Calculated properties

## Ra3MnThS6 (space group R-3c)
r2SCAN+rVV10 results
field gradient Vzz (Th): -47.1 ×10²¹ V/m²
field gradient's asymmetry (Th): 0.00
quadrupole coupling size (Th): 3539 MHz
highest NQR line (Th): 1062 MHz
field gradient Vzz (S): 1.57 ×10²¹ V/m²
field gradient's asymmetry (S): 0.44

## CuIn3P2Te2 (space group P-4m2)
r2SCAN+rVV10 results
field gradient Vzz (Cu): -1.05 ×10²¹ V/m²
field gradient's asymmetry (Cu): 0.00
quadrupole coupling size (Cu): 5.59 MHz
highest NQR line (Cu): 2.79 MHz
field gradient Vzz (P): -0.76 ×10²¹ V/m²
field gradient's asymmetry (P): 0.52

## MnCu6Au12 (space group R-3)
r2SCAN results
field gradient Vzz (Mn): 0.57 ×10²¹ V/m²
field gradient's asymmetry (Mn): 0.12
quadrupole coupling size (Mn): 4.58 MHz
highest NQR line (Mn): 1.37 MHz

## BaAlAs2 (space group Immm)
r2SCAN+rVV10 results
field gradient Vzz (Ba): 9.65 ×10²¹ V/m²
field gradient's asymmetry (Ba): 0.27
quadrupole coupling size (Ba): 55.1 MHz
highest NQR line (Ba): 27.9 MHz
field gradient Vzz (Al): 1.62 ×10²¹ V/m²
field gradient's asymmetry (Al): 0.85